First-principles data

* Sc2NAs (No. 166): OFR2 unit-cell volume (hexagonal axes, 12 atoms) 182.0 Å³
* LiPO2F2 (lithium difluorophosphate) (No. 15): r²SCAN unit-cell volume (96 atoms) 1404 Å³
* Ba4AgAs (P2/m): rVV10 unit-cell volume 301.6 Å³, number of atoms in the cell 6
* GaBF4 (No. 121): r²SCAN unit-cell volume 181.4 Å³, number of atoms in the cell 12, volume per atom 15.11 Å³